According to r2SCAN+rVV10, a two-layer SiH slab has a work of separation of 0.127 J/m², a shear stiffness of 16.0 GPa/nm and a gap between the layers' outermost nuclei of 1.34 Å.
At the r2SCAN+U level, cubic Cr₃B₇O₁₃Cl shows a bulk modulus of 171 GPa.
At the r2SCAN+rVV10 level, orthorhombic PaS₂I [No. 59] (evaluated at temperature T = 600 K) shows a median speed (heat carriers along the best direction) of 1.4 km/s and a median lifetime (heat carriers along the best direction) of 7.0 ps.
According to r2SCAN, Cl incorporated on the P sublattice in tetragonal TiPt₅P [No. 123] (1/4 substitution) has a substitution energy of 3.8 eV.